Computed values

With r2SCAN with the coupling to phonons, we obtain for Ru<sub>2</sub>NdB<sub>2</sub> (Fddd, No. 70) (spin-orbit: if heavy) a linear specific heat coefficient γ<sub>el</sub> (r2SCAN, incl. any SOC correction) of 6.69 mJ/(mol K²).
With r²SCAN, we obtain for a (10-10) slab of Pd<sub>2</sub>IrMg<sub>3</sub>Y<sub>3</sub> (P-62m, No. 189) (Y termination above Pd) an azimuthally averaged tensile surface stress of 0.6 N/m.
Calculations on BiMgBa<sub>2</sub>Sb (Cmc2<sub>1</sub>, No. 36) (T = 600 K) with r2SCAN+rVV10 yield a median mean free path of heat-carrying phonons of 14 nm, a median velocity of the phonons responsible for heat conduction of 1.4 km s⁻¹ and a median lifetime of heat-carrying phonons of 8.2 ps.
With r²SCAN, we obtain for Mg4Ru (I4/m) an Im ε<sub>inter</sub> at ħω = 3 eV of 20 and an Im ε<sub>inter</sub> at ħω = 5 eV of 4.1.
Calculations on copper(II) aluminate (Cm, No. 8) with HSE06 yield a calculated VBM–CBM gap of 0.55 eV.
With r2SCAN+rVV10 and r2SCAN, we obtain for bismuthyl iodate (Pca2<sub>1</sub>, No. 29) a wavenumber of the most intense infrared band of 624 cm^-1, a maximum IR mode intensity of 1139 km/mol, an infrared intensity sum of 6108 km/mol and a maximum polar-mode LO frequency ω<sub>LO</sub> of 776 cm^-1.
With r²SCAN, we obtain for V<sub>2</sub>LiKO<sub>6</sub> (C2/c, No. 15) an electron DOS mass m<sub>de</sub> of 8.9 m_e, an effective density of states for electrons at room temperature of 6.6e+20 per cm³, an energy separation to the next conduction band of 0.02 eV, an effective mass (holes) of 10 m_e, a m<sub>h</sub>* (DOS) of 11 m_e and an effective valence band density of states (300 K) of 9.1e+20 per cm³.
Calculations on non-crystalline (SiO<sub>2</sub>)<sub>0.785</sub>(La<sub>2</sub>O<sub>3</sub>)<sub>0.105</sub>(SrO)<sub>0.11</sub> with r2SCAN+rVV10 (remark: a learned potential made the glass) yield a specific heat capacity in the harmonic approximation at 500 K of 0.683 J/(g K) and a specific heat capacity in the harmonic approximation at 600 K of 0.721 J/(g K).
Calculations on ZrAgGe<sub>2</sub>O<sub>7</sub> (C2, No. 5) with r²SCAN yield a separation of the two highest valence bands in the VBM spin channel of 0.30 eV.
Calculations on CrMnBiO<sub>6</sub> (P4<sub>2</sub>nm, No. 102) with r2SCAN+U shifted to the HSE06 gap yield a refractive index n (λ → ∞) of 2.54, a clamped-ion dielectric permittivity ε(∞) of 6.44, a refractive index at 589 nm of 2.86, a birefringence in the long-wavelength limit of 0.194, a 589 nm birefringence of 0.111 and an energy at which direct absorption first reaches 1 per micrometre of 2.02 eV.
Calculations on Ni<sub>2</sub>Zr<sub>3</sub>Si<sub>4</sub> (C2/m, No. 12) with r²SCAN yield a density of states at the Fermi energy of 0.36 per eV per atom.
With AM05, we obtain for TiScP<sub>2</sub> (R-3m, No. 166) (P = 20 GPa) a density of states within about 0.2 eV of the Fermi energy of 0.443 states/eV per atom and a mean Fermi velocity ⟨v<sub>F</sub>⟩ of 4.931 10⁵ m/s.